CoMoZrHf (P4mm, No. 99) was studied in r2SCAN meta-GGA, where its volume of the unit cell equals 69.13 Å³ and its number of formula units Z equals 1.

Within SCAN, KPS2 (P-3m1, No. 164) is found to have a volume of the unit cell of 85.56 Å³ and a number of formula units Z of 1.

Within r2SCAN meta-GGA, Sn3Mg5Ge2P10 (I-4, No. 82) is found to have a volume of the unit cell (80 atoms) of 1906 Å³ and a volume per atom of 23.82 Å³.

CdZnNaKSbAs (P3m1, No. 156) was studied in DFT (PBEsol), where its volume of the unit cell equals 161.6 Å³ and its number of formula units Z equals 1.

Within r2SCAN+rVV10, SnGaSb (P-3m1, No. 164) is found to have a volume of the unit cell (6 atoms) of 185.0 Å³.

Within vdW-DF2, Sn4NO (I4_1md, No. 109) is found to have a volume of the unit cell of 654.8 Å³ and a number of atoms in the cell of 24.

Within r2SCAN meta-GGA, Am2O6S (C2/c, No. 15) is found to have a volume of the unit cell of 463.7 Å³ and a number of formula units Z of 4.

Within PBE+U, VAgSr3O6 (R-3c, No. 167) is found to have a volume of the unit cell (hexagonal axes, 66 atoms) of 949.1 Å³.

Cu2Sc2Y (P4/mbm, No. 127) was studied in r2SCAN meta-GGA, where its volume of the unit cell (10 atoms) equals 203.2 Å³.

Mo4GaS8 (F-43m, No. 216) was studied in r2SCANh, where its volume of the unit cell (52 atoms) equals 932.4 Å³ and its volume per atom equals 17.93 Å³.

zinc-blende GaSb (F-43m) was studied in PW91, where its volume of the unit cell equals 238.5 Å³ and its number of formula units Z equals 4.

PbSe (P6_3mc, No. 186) was studied in rev-vdW-DF2, where its volume of the unit cell equals 255.7 Å³, its number of atoms in the cell equals 8 and its volume per atom equals 31.96 Å³.